Crystal & Symmetry & System & Functional & Remark & Result & experimental value \\
\hline
Ga$_{3}$AlAs$_{3}$Sb & Amm2, No. 38 & - & MACE-MPA-0 (machine-learned potential) & - & lowest optical phonon frequency at Γ (imaginary shown as negative) 51.42 cm-1 & - \\
cubic antiperovskite Ca$_{3}$GeO & - & uniaxially strained by -0.75% along [001] & BEEF-vdW & - & lowest optical phonon frequency at Γ (imaginary shown as negative) 84.55 cm-1 & - \\
MoSe$_{2}$ & R$\bar{3}$m, No. 166 & - & GFN1-xTB (tight binding) & doubtful: it relaxed to a cell whose proportions differ from the given one's by over 8% & lowest optical phonon frequency at Γ (imaginary shown as negative) 99.69 cm-1 & - \\
K$_{3}$F$_{2}$Br & Immm, No. 71 & uniaxially strained by +3% along [100] & SG4 & - & lowest optical phonon frequency at Γ (imaginary shown as negative) 43.57 cm-1; average ε$_{∞}$ 2.201; orientationally averaged refractive index in the long-wavelength limit 1.484 & - \\
MgYNi$_{2}$Bi$_{2}$ & P$\bar{3}$m1, No. 164 & - & HSE06 & - & lowest optical phonon frequency at Γ (imaginary shown as negative) 60.15 cm-1 & - \\
MgHfIrGa & F$\bar{4}$3m, No. 216 & - & HSE06 & - & lowest optical phonon frequency at Γ (imaginary shown as negative) 93.42 cm-1 & - \\
Ta$_{2}$O$_{5}$ & C2/m, No. 12 & pressure: 3 GPa & r2SCAN & - & lowest optical phonon frequency at Γ (imaginary shown as negative) -109.1 cm-1; average ε$_{∞}$ 4.915; orientationally averaged refractive index in the long-wavelength limit 2.217 & Ta2O5 (phase not stated) at ambient pressure: electronic permittivity 4.8, refractive index 2.24 (single crystal, at 514.5 nm) \\
TiMoNiAl & F-43m & - & PET-OMat-S (machine-learned potential) & - & lowest optical phonon frequency at Γ (imaginary shown as negative) 178.1 cm-1 & - \\